- NaMn₁₁Ge₁₁O₃₃(CO₃) (P1): HSE unit cell volume 735.6 Å³, number of formula units Z 1
- TiTa₂ (P3̄m1): r²SCAN unit cell volume 53.25 Å³, number of atoms in the cell 3
- POCl (P4/nmm): SCAN+rVV10 unit cell volume 86.76 Å³, number of formula units Z 2
- Ag2MgSiSe4 (I-42m): r2SCAN+rVV10 unit cell volume 397.0 Å³, number of formula units Z 2
- Ru₂CoNiAl₄ (P4mm): GGA-PBEsol unit cell volume (8 atoms) 99.24 Å³
- SrCaMg₄Al₄N₈ (P1): GGA-PBEsol unit cell volume 218.6 Å³, number of formula units Z 1
- antifluorite Na2Se (Fm-3m): TPSS unit cell volume 320.6 Å³, number of atoms in the cell 12
- CdHgZn₃S₃Te₂ (Cm): r²SCAN unit cell volume 502.5 Å³, number of formula units Z 2
- In3SnO6 (R-3): r²SCAN unit cell volume (hexagonal axes) 810.0 Å³, number of formula units Z 6
- copper monotelluride (P3m1): r²SCAN unit cell volume 338.5 Å³, number of atoms in the cell 14
- Fe₄Co₃Pt (Im3̄m): LDA unit cell volume 182.9 Å³, number of atoms in the cell 16, volume per atom 11.43 Å³
- CdZn5S5Se (P3m1): revPBE+D3(BJ) unit cell volume (12 atoms) 247.3 Å³
- In2Al2B3N7 (Imm2): r²SCAN unit cell volume (28 atoms) 265.8 Å³
- NbRh₂Al₃ (P4/mmm): r²SCAN unit cell volume (Z = 1) 86.11 Å³
- Ti3Co2Ga4 (C2/m): r²SCAN unit cell volume (Z = 2) 257.2 Å³
- LiGdIn (P63/mmc): r²SCAN unit cell volume 146.2 Å³, number of formula units Z 2
- PdNi₆Al (P4/mmm): EAM (force field) unit cell volume 96.41 Å³, number of formula units Z 1
- Ir₃PtSn₄ (Pmna): r²SCAN unit cell volume 314.1 Å³, number of atoms in the cell 16
- HfAu5 (P-62m): HSE unit cell volume 107.2 Å³, number of formula units Z 1
- BaThAs₂ (P6₃/mmc): r2SCAN+rVV10 unit cell volume 251.8 Å³, number of atoms in the cell 8
- AgZnPS4 (I-4): GGA-PBEsol unit cell volume (14 atoms) 299.0 Å³
- gillardite (Cu₃Ni(OH)₆Cl₂): r2SCAN+U+rVV10 unit cell volume (hexagonal axes) 554.0 Å³, number of atoms in the cell 54, volume per atom 10.26 Å³
- LiBiSi2O6 (R3): GGA-PBEsol unit cell volume (hexagonal axes, 30 atoms) 273.8 Å³, volume per atom 9.125 Å³
- Ti4VIn3 (I4/mmm): r²SCAN unit cell volume (Z = 2) 286.1 Å³
- Ti₂AgPdGa₂ (P6̄m2): PET-OMAD-S (machine-learned potential) unit cell volume 91.79 Å³, number of atoms in the cell 6
- Fe2GaB2 (P2/m): r²SCAN unit cell volume (Z = 1) 45.70 Å³
- CuBiS (P1): r2SCAN+D3(BJ)-ATM unit cell volume (6 atoms) 140.0 Å³
- monteponite (cadmium oxide): GGA-PBEsol unit cell volume 103.2 Å³, number of formula units Z 4
- WTiMo₂Te₈ (Pmm2): optB88-vdW unit cell volume 330.9 Å³, number of atoms in the cell 12, volume per atom 27.58 Å³
- CdZnS2 (P3m1): GGA-PBEsol unit cell volume 175.5 Å³, number of formula units Z 2
- Y2Sc2BiTe3 (Cmmm): LDA unit cell volume (Z = 2) 420.1 Å³
- Ca2AlNbO6 (I4/m): Hartree-Fock unit cell volume 223.2 Å³, number of atoms in the cell 20, volume per atom 11.16 Å³